DFT results

r2SCAN+rVV10 run on Rb3U2PuS6 [C2/m, monoclinic] finished: U-projected spin moment magnitude from a calculation with spin-orbit coupling = 2.35 μ_B, Pu-projected spin moment magnitude from a calculation with spin-orbit coupling = 4.70 μ_B, total spin moment (SOC included) = 10.61 μB per formula unit
r2SCAN+U run on CsRb2NpF6 [C2/m, monoclinic] finished: Np-projected spin moment magnitude from a calculation with spin-orbit coupling = 3.32 μ_B, total spin moment (SOC included) = 3.88 μB per formula unit
DFT (r2SCAN) run on SrZnCmRuO6 [Pc, monoclinic] finished: Cm-site μ_spin magnitude (incl. SO coupling) = 6.19 μ_B, Ru-projected spin moment magnitude from a calculation with spin-orbit coupling = 1.53 μ_B
DFT (r2SCAN) run on CuHg2Pt2O6 [C2/m, monoclinic] finished: Cu-projected spin moment magnitude from a calculation with spin-orbit coupling = 0.92 μ_B, O-projected spin moment magnitude from a calculation with spin-orbit coupling = 0.15 μ_B
r2SCAN+U+rVV10 run on CsSn2VBr8 [P-1, triclinic] finished: V-projected spin moment magnitude from a calculation with spin-orbit coupling = 1.87 μ_B, total spin moment (SOC included) = 2.00 μB per formula unit
DFT (r2SCAN) run on IrPd2Pt6 [C2/m] finished: Ir-projected spin moment magnitude from a calculation with spin-orbit coupling = 0.00 μ_B, Pd-projected spin moment magnitude from a calculation with spin-orbit coupling = 0.00 μ_B, total spin moment (SOC included) = 0.00 μB per formula unit
r2SCAN+rVV10 run on Ag2PuCl6 [P21/c, monoclinic] finished: Pu-projected spin moment magnitude from a calculation with spin-orbit coupling = 3.74 μ_B, total spin moment (SOC included) = 3.84 μB per formula unit
DFT (r2SCAN) run on Sr2CuPtO6 [R-3] finished: Cu-projected spin moment magnitude from a calculation with spin-orbit coupling = 0.84 μ_B, Pt-projected spin moment magnitude from a calculation with spin-orbit coupling = 0.34 μ_B, O-projected spin moment magnitude from a calculation with spin-orbit coupling = 0.20 μ_B, total spin moment (SOC included) = 2.57 μB per formula unit
DFT (r2SCAN) run on Ce5AcN6 [C2/m, monoclinic] finished: Ce-projected spin moment magnitude from a calculation with spin-orbit coupling = 0.58 μ_B, total spin moment (SOC included) = 3.46 μB per formula unit
DFT (r2SCAN) run on LiYb4AuO8 [Cmmm] finished: Yb-projected spin moment magnitude from a calculation with spin-orbit coupling = 0.83 μ_B
DFT (r2SCAN) run on CoIr2 [Immm, orthorhombic] finished: Co-projected spin moment magnitude from a calculation with spin-orbit coupling = 1.77 μ_B, total spin moment (SOC included) = 1.68 μB per formula unit
DFT (r2SCAN) run on Ti2TaFe3 [P4/mmm] finished: Ti-projected spin moment magnitude from a calculation with spin-orbit coupling = 0.62 μ_B, Fe-projected spin moment magnitude from a calculation with spin-orbit coupling = 1.33 μ_B
r2SCAN+rVV10 run on Cu2NpI6 [C2/m, monoclinic] finished: Cu-projected spin moment magnitude from a calculation with spin-orbit coupling = 0.10 μ_B, Np-projected spin moment magnitude from a calculation with spin-orbit coupling = 3.51 μ_B, total spin moment (SOC included) = 3.21 μB per formula unit
DFT (r2SCAN) run on Pd2PtAg [R3m, rhombohedral] finished: Pd-projected spin moment magnitude from a calculation with spin-orbit coupling = 0.15 μ_B, Pt-projected spin moment magnitude from a calculation with spin-orbit coupling = 0.16 μ_B, total spin moment (SOC included) = 0.45 μB per formula unit
r2SCAN+U run on CsKWF6 [P-31c, trigonal] finished: W-projected spin moment magnitude from a calculation with spin-orbit coupling = 0.92 μ_B, total spin moment (SOC included) = 1.93 μB per formula unit
DFT (r2SCAN) run on Bi5Os2O12 [C2/m] finished: Os-projected spin moment magnitude from a calculation with spin-orbit coupling = 0.57 μ_B